Calculated properties

- triiron silicide (100) on top of AlInN2(100) [wurtzite (11-20)]: r2SCAN+rVV10 shortest distance across the interface 1.95 Å, interface dipole barrier 0.36 eV
- Rh2Sm (space group Fd-3m, No. 227): r2SCAN+D3 (remark: 4f moments left out) total magnetic moment per atom 0.0 Bohr magnetons per atom [lab value: saturation moment per atom = 0.177 μB (cubic Laves)]
- In3MgLa5 (space group P6_3/mcm, No. 193): r2SCAN maximum ρλ over the transport axes 52.4 ×10⁻¹⁶ Ω m²
- Zn2Co5GeB2 (space group P4/mbm, No. 127): r2SCAN ⟨V_Bader⟩(Co) 10.6 Å3, ⟨V_Bader⟩(Zn) 10.4 Å3, ⟨V_Bader⟩(Ge) 12.7 Å3, ⟨V_Bader⟩(B) 7.2 Å3
- KAsOF4 (space group P2_1/c, No. 14): r2SCAN valence-band separation Ev1 − Ev2 0.00 eV
- VMo4 (space group R-3m): PET-OMat-S (machine-learned potential) heat of formation -0.1 eV/atom
- La3CrN5 (space group I4/mcm): r2SCAN me* 1.10 m0
- Ca2AuN (space group R-3m): MACE-MPA-0 (machine-learned potential) frequency of the lowest Γ-point optical mode (negative values denote imaginary frequencies) 71.52 cm⁻¹